DFT results

We ran r2SCAN+rVV10 on Ba2SrBi2 (No. 164) and found that its modulus of rigidity is 11.6 GPa, its Young's modulus is 30.5 GPa, its Poisson's ratio is 0.31, its volumetric mass density is 5.86 g/cm³, its bulk modulus −V(∂P/∂V) is 27.1 GPa and its universal anisotropy index A^U is 0.95.

When Y2Ir3AuGe4 (No. 115) is calculated with r2SCAN, the ε_2^inter(3 eV) is 9.6 and the ε_2^inter(5 eV) is 8.1.

We ran r2SCAN+rVV10 on the (010) surface of Tl4Ta2S11 (P-1) (ending in S over Tl (out of TlS), S, S, S (out of TlS), Ta and S) and found that its E_surf is 0.29 J/m^2.

We ran r2SCAN+U on Mg2FeO4 (No. 65) (at 300 K) and found that its κ_L is 24 W/(m K), its lattice thermal conductivity without isotope scattering is 25 W/(m K), its κ_ph with boundary scattering for 100 nm grains is 16 W/(m K), its lattice thermal diffusivity (D_lat) is 8.2 mm²/s, its ρc_v is 2.89 MJ/(m³ K) and its anharmonic phonon linewidth as a percentage of phonon frequency (weighted by heat capacity) is 0.90.

We ran PET-OMat-S (machine-learned potential) on MoSn3S6Se2 (C2/m) and found that its lowest optical phonon frequency at Γ (imaginary shown as negative) is 38.49 cm-1.

When MgAg2SiTe4 (No. 82) is calculated with PBEsol, the lowest optical phonon frequency at Γ (imaginary shown as negative) is 26.31 cm-1.

We ran r2SCAN+rVV10 on Li2AgSb (110) with an Ag (110) overlayer, lattice match 2 (remark: this method failed a lab check: work of separation) and found that its work per unit area to separate the interface into two free surfaces is 1.34 J/m^2.

We ran r2SCAN+rVV10 on Hg2TeO4 (No. 14) and found that its net spin moment is 0.00 μB per atom.

When a neutral Sr vacancy in SrAgCuGe2 (I-4m2) (25-atom cell, from the pure elements) is calculated with optB88-vdW (remark: doubtful: it includes the strain energy of another functional's geometry), the E_form is 3.59 eV.

When Nb2PdGa3 (No. 194) is calculated with r2SCAN, the ε_2^inter(3 eV) is 14 and the ε_2^inter(5 eV) is 16.

When Y5Si3C (No. 193) is calculated with r2SCAN, the N(E_F) is 0.70 per eV per atom.

When the (100) surface of TiVAl2 (I4/mmm) (11.6 Å film) is calculated with HSE06, the electronic density of states near the Fermi level (within about 0.2 eV) is 0.487 states/eV per atom.

When C18H24CuN2O12 (No. 2) is calculated with r2SCAN+rVV10, the energy above hull (E_hull) is 158 meV/atom, the cohesive energy of the solid is 4.79 eV/atom and the volumetric mass density is 1.75 g/cm³.

We ran PET-OMat-S (machine-learned potential) on SrRuSn3 (No. 107) and found that its mean atomic volume is 26.7 Å³ per atom.

When n-type conduction in Rh2UO6 (No. 136) is calculated with HSE06 with spin–orbit coupling (remark: The electrons are so heavy that they may hop rather than move in bands, which the calculation assumes), the S (900 K, doping 1e+18 cm⁻³) is -850 uV/K, the S (900 K, doping 1e+19 cm⁻³) is -653 uV/K, the S (900 K, doping 1e+20 cm⁻³) is -454 uV/K and the S (900 K, doping 1e+21 cm⁻³) is -256 uV/K.

When SrZnB2O5 (No. 5) is calculated with HSE06, the mean atomic volume is 12.1 Å³ per atom.